DFT results

cadmium(II) selenide (P6_3/mmc, No. 194) by PBE => volume of the unit cell 95.33 Å³, number of atoms in the cell 4